First-principles data

crystal & space group & system & functional & result \\
\hline
SiIF5 & Cm & compare: unasked & BEEF-vdW & BEEF-vdW formation energy -2.507 eV atom⁻¹; BEEF-vdW ensemble standard deviation of the formation energy 0.171 eV atom⁻¹ \\
β-HfNI & - & compare: structure & BEEF-vdW & BEEF-vdW formation energy -1.322 eV atom⁻¹; BEEF-vdW ensemble standard deviation of the formation energy 0.171 eV atom⁻¹; uncertainty in the energy above the trial's reported lower-energy polymorph 25 meV atom⁻¹; proportion of the ensemble in which it is energetically favoured over the lower-lying structure from its trial report 0.0 % \\
BaSrNH & P3m1 & compare: mixture & BEEF-vdW & BEEF-vdW formation energy -0.567 eV atom⁻¹; BEEF-vdW ensemble standard deviation of the formation energy 0.216 eV atom⁻¹; spread in the energy relative to the mixture of competing phases 6 meV atom⁻¹; proportion of ensemble members predicting it to be more stable than the competing-phase mixture 0.0 % \\
LuHfC$_2$ & R$\bar{3}$m & compare: unasked & BEEF-vdW & BEEF-vdW formation energy -0.515 eV atom⁻¹; BEEF-vdW ensemble standard deviation of the formation energy 0.177 eV atom⁻¹ \\